With r2SCAN shifted to the HSE06 gap, we obtain for MoTiGd2O8 (I-4, tetragonal) a photon energy at which the direct absorption coefficient reaches 1 μm⁻¹ of 3.96 eV, a calculated optical absorption onset relative to E_g of 0.10 eV, a photon energy at which the direct absorption coefficient reaches 10 μm⁻¹ of 4.15 eV, an absorption coefficient at 589 nm from direct transitions of 0.00 per μm and an ideal solar cell efficiency for a 0.5 μm thick absorber with direct absorption only of 0.0 %.